Calculations on åkermanite-type Sr$_{2}$CoSi$_{2}$O$_{7}$ with r2SCAN+U (remark: without LO-TO splitting) yield a highest phonon wavenumber at q = 0 (without LO–TO splitting) of 1010 cm^-1.